Computed values

tetragonal Zn₄CsP₃ (space group P4/mmm)
functional: self-consistent phonons (a learned potential corrected by PBEsol, on DFT's structure as the potential relaxed it when warm)
temperature from which it is stable by SCPH in a potential corrected to PBEsol: 0.0 K
static frequency of the softest mode that doubles the cell at 300 K by SCPH in a potential corrected to PBEsol: 30 cm⁻¹
static frequency of the lowest optical mode at Γ at 300 K by SCPH in a potential corrected to PBEsol: 48 cm⁻¹
lowest static frequency in the superlattice at 300 K by SCPH in a potential corrected to PBEsol: 30 cm⁻¹
vibrational entropy at 300 K by SCPH in a potential corrected to PBEsol: 292.0 J/(mol K)
vibrational free energy at 300 K by SCPH in a potential corrected to PBEsol: -31.7 meV per atom

tetragonal Bi₂DyO₄I (space group P4/mmm)
functional: self-consistent phonons (a learned potential corrected by PBEsol, on DFT's structure as the potential relaxed it when warm)
temperature from which it is stable by SCPH in a potential corrected to PBEsol: 0.0 K
static frequency of the softest mode that doubles the cell at 300 K by SCPH in a potential corrected to PBEsol: 22 cm⁻¹
static frequency of the lowest optical mode at Γ at 300 K by SCPH in a potential corrected to PBEsol: 56 cm⁻¹
lowest static frequency in the superlattice at 300 K by SCPH in a potential corrected to PBEsol: 22 cm⁻¹
vibrational entropy at 300 K by SCPH in a potential corrected to PBEsol: 236.0 J/(mol K)
vibrational free energy at 300 K by SCPH in a potential corrected to PBEsol: -2.7 meV per atom

RbSmTe2 (space group R-3m)
functional: self-consistent phonons (a learned potential corrected by PBEsol, on DFT's structure as the potential relaxed it when warm)
temperature from which it is stable by SCPH in a potential corrected to PBEsol: 0.0 K
static frequency of the softest mode that doubles the cell at 300 K by SCPH in a potential corrected to PBEsol: 25 cm⁻¹
static frequency of the lowest optical mode at Γ at 300 K by SCPH in a potential corrected to PBEsol: 61 cm⁻¹
static frequency of the lowest optical mode at Γ, if it's polar, at 300 K by SCPH in a potential corrected to PBEsol: 61 cm⁻¹
lowest static frequency in the superlattice at 300 K by SCPH in a potential corrected to PBEsol: 25 cm⁻¹
vibrational entropy at 300 K by SCPH in a potential corrected to PBEsol: 193.6 J/(mol K)